First-principles data

cubic BiIrSe (space group No. 198), elements: metals; DFT (r2SCAN); formation energy E_f of the most favorable swap defect between two different elements 4.22 eV
CdSb-type zinc monoantimonide, elements: metals; r2SCAN+rVV10; formation energy E_f of the most favorable swap defect between two different elements 1.74 eV
orthorhombic Fe4Ni (space group No. 69); DFT (r2SCAN); formation energy E_f of the most favorable swap defect between two different elements -0.34 eV
Cu2GeS3 (space group Imm2), elements: metals; DFT (r2SCAN); formation energy E_f of the most favorable swap defect between two different elements 1.58 eV
monoclinic Mn2Fe3Ga3 (space group No. 12), elements: metals; DFT (r2SCAN); formation energy E_f of the most favorable swap defect between two different elements -0.14 eV
rhombohedral LuZn3AuO5 (space group No. 160), elements: metals; DFT (r2SCAN); formation energy E_f of the most favorable swap defect between two different elements 1.10 eV
tetragonal RbCaAs (space group No. 129); DFT (r2SCAN); formation energy E_f of the most favorable swap defect between two different elements 2.53 eV